Calculated properties

compound	symmetry	theory	remark	result
NaLiRh₅CuAu₄In₂₀	Cm, no. 8	DFT (r2SCAN)	-	unit cell volume 2703 Å³; number of formula units Z 4
CdHgSTe	Cm, no. 8	PET-OMat-S (machine-learned potential)	-	unit cell volume 252.5 Å³; number of formula units Z 2
CoNi	Pnma, no. 62	hybrid DFT (HSE06)	doubtful: the cell isn't fully relaxed	cell volume (8 atoms) 94.30 Å³
Hf2Co9Si8	P6/mmm	DFT (r2SCAN)	-	unit cell volume 226.1 Å³; number of formula units Z 1
RhCo₁₁	Pmm2, no. 25	PET-OMat-S (machine-learned potential)	-	conventional cell volume (12 atoms) 133.5 Å³
orthorhombic LuFeO₃	-	B3LYP	-	volume of the conventional unit cell (Z = 4) 225.0 Å³
Sr₂CuGa₃	Fmmm, no. 69	DFT (r2SCAN)	-	cell volume 1186 Å³; number of formula units Z 8
ZrGe (zirconium monogermanide)	Cmcm, no. 63	DFT (r2SCAN)	-	conventional cell volume (Z = 4) 150.1 Å³
Ce₂HfN₂S₂	I4/mmm, no. 139	MACE-MPA-0 (machine-learned potential)	-	unit cell volume (Z = 2) 252.2 Å³
LuBiTe₃	R3m, no. 160	HSE06+D3	-	unit cell volume (hexagonal axes, 15 atoms) 471.1 Å³; volume per atom 31.41 Å³
Sc₄Nb₄F₂₇	P1̄, no. 2	DFT (r2SCAN)	-	cell volume V (35 atoms) 490.3 Å³
Co3GaSn2	P6/mmm	DFT (r2SCAN)	-	unit-cell volume 97.68 Å³; number of atoms in the cell 6